First-principles data

OFR2 predicts that cobalt diselenide (space group C2/m, #12) has an electronic DOS in a window of about ±0.2 eV centered on the Fermi energy of 0.336 states/eV per atom.
DFT (r2SCAN) gives gold (space group Fm-3m, #225) (+1.5% uniaxial strain along [001]) an electronic DOS in a window of about ±0.2 eV centered on the Fermi energy of 0.270 states/eV per atom, an average band velocity magnitude at E_F of 14.27 10⁵ m/s, a Drude plasma energy ħω_p averaged over directions of 9.133 eV, a basal-plane Drude plasma energy ħω_p of 9.130 eV, a Drude ħω_p (c-axis component) of 9.138 eV and an orientation-averaged ρλ product of 8.520 10⁻¹⁶ Ω m². Experimentally, unstrained Au (Fm-3m) has a plasma energy of 8.7 eV, a plasma energy of 9.03 eV and a plasma energy of 8.6 eV (Drude fit to optical data).
HSE03 gives the (10-10) surface plane of Mg2FeGa3 (space group P63/mmc, #194) (4.5 Å film) an electronic DOS in a window of about ±0.2 eV centered on the Fermi energy of 0.320 states/eV per atom and a largest local magnetic moment (spin contribution) of 3.010 Bohr magnetons.
DFT-PBEsol predicts that the (100) surface plane of Pt8Ga (space group I4/mmm, #139) (8.3 Å film) has an electronic DOS in a window of about ±0.2 eV centered on the Fermi energy of 1.249 states/eV per atom.
DFT (r2SCAN) gives the (10-11) surface plane of MoPd4 (space group R-3m, #166) (4.7 Å film) (remark: doubtful) an electronic DOS in a window of about ±0.2 eV centered on the Fermi energy of 1.193 states/eV per atom.
hybrid DFT (HSE06) gives NbRu (space group Cmmm) an electronic DOS in a window of about ±0.2 eV centered on the Fermi energy of 0.741 states/eV per atom and an average band velocity magnitude at E_F of 5.193 10⁵ m/s.
LAK gives Ti6Ga2C (space group P4/mmm, #123) (-1% uniaxial strain along [001]) an electronic DOS in a window of about ±0.2 eV centered on the Fermi energy of 0.932 states/eV per atom.
hybrid DFT (HSE06) gives TiWPt2Al4 (space group Pmm2) an electronic DOS in a window of about ±0.2 eV centered on the Fermi energy of 0.300 states/eV per atom.
DFT (r2SCAN) gives Ag2CuAlSe4 (space group I-4, #82) (+2.4% uniaxial strain along [001]) an electronic DOS in a window of about ±0.2 eV centered on the Fermi energy of 0.757 states/eV per atom, an energy relative to the unstrained structure of 0.778 meV per atom and a uniaxial stress (+ tensile, − compressive) of 0.535 GPa.
hybrid DFT (HSE06) gives Cd2Sn2SeTe3 (space group R3m) (on the lattice of Pb2Sn2SeTe3) (remark: doubtful: the cells may differ in a second way, such as a distortion that only some of them made, so their differences needn't come from the stated change) an electronic DOS in a window of about ±0.2 eV centered on the Fermi energy of 0.025 states/eV per atom.
DFT (LDA) predicts that ZrTiTe4 (space group P2/m) (-1% uniaxial strain along [001]) (remark: doubtful) has an electronic DOS in a window of about ±0.2 eV centered on the Fermi energy of 0.379 states/eV per atom.
WC gives W6InSn (space group Pm-3) an electronic DOS in a window of about ±0.2 eV centered on the Fermi energy of 0.543 states/eV per atom.
HISS predicts that the (110) surface plane of IrCoGa2 (space group P4/mmm, #123) (4.2 Å film) has an electronic DOS in a window of about ±0.2 eV centered on the Fermi energy of 0.337 states/eV per atom, a near-E_F spin polarization of -19.27 % and a largest local magnetic moment (spin contribution) of 1.819 Bohr magnetons.
DFT (r2SCAN) predicts that Ni8Zn (space group I4/mmm) (+2% uniaxial strain along [110]) has an electronic DOS in a window of about ±0.2 eV centered on the Fermi energy of 1.143 states/eV per atom, a near-E_F spin polarization of -70.27 % and a largest local magnetic moment (spin contribution) of 0.620 Bohr magnetons.
DFT (r2SCAN) predicts that the (0001) surface plane of Mg4IrCu2 (space group R-3m, #166) (21.1 Å film) has an electronic DOS in a window of about ±0.2 eV centered on the Fermi energy of 0.484 states/eV per atom.
SCAN+rVV10 predicts that PdZnO2 (space group R-3m) (+3.6% shear strain between [1-100] and [0001]) has an electronic DOS in a window of about ±0.2 eV centered on the Fermi energy of 0.656 states/eV per atom and an average band velocity magnitude at E_F of 3.831 10⁵ m/s.